First-principles data

Crystal  Space group  Theory  Result
cubic dititanium carbide  -  PBEsol  unit cell volume 625.0 Å³; number of formula units Z 16; volume per atom 13.02 Å³
HgMgTe10  C2/m  PBEsol  unit cell volume 760.0 Å³; number of formula units Z 2